First-principles data

According to DFT (PBE), IrCo3 in Pm-3m (remark: doubtful) has a cell volume V (4 atoms) of 47.58 Å³.

At the r2SCAN meta-GGA level, CsRuWO6 in Imma shows a cell volume V (36 atoms) of 536.0 Å³ and a volume per atom of 14.89 Å³.

According to r2SCAN meta-GGA, Au7Cu in Cmmm has a cell volume V of 269.6 Å³ and a number of atoms in the cell of 16.

At the r2SCAN+U level, BaCr4Sb2O12 in I4/m shows a cell volume V of 924.2 Å³ and a number of formula units Z of 4.

At the r2SCAN+U level, Mn2GeWO6 in R3 shows a cell volume V (hexagonal axes) of 321.0 Å³, a number of atoms in the cell of 30 and a volume per atom of 10.70 Å³.

According to r2SCAN meta-GGA, URu3B in Pm-3m has a cell volume V of 72.15 Å³ and a number of atoms in the cell of 5.

According to DFT-LDA, TiSnO4 in I-4m2 has a cell volume V of 148.8 Å³ and a number of atoms in the cell of 12.

At the r2SCAN meta-GGA level, K4Cr3O6Cl7 in C2/m shows a cell volume V of 1026 Å³ and a number of formula units Z of 2.

At the r2SCAN meta-GGA level, Mg3HfO5 in C2/m shows a cell volume V (Z = 4) of 398.5 Å³.

At the r2SCAN meta-GGA level, FeCuIr4Al8 in Pmmm shows a cell volume V of 202.8 Å³, a number of formula units Z of 1 and a volume per atom of 14.48 Å³.

At the r2SCAN meta-GGA level, LiScPtSn in F-43m shows a cell volume V of 272.5 Å³ and a number of atoms in the cell of 16.

According to r2SCAN meta-GGA, CsNa2AsO4 in I-42m has a cell volume V (Z = 2) of 267.8 Å³.